r2SCAN+U predicts that CrCoCu₂O₄ in P3̄m1 has a net magnetic moment of 0.00 μB per formula unit.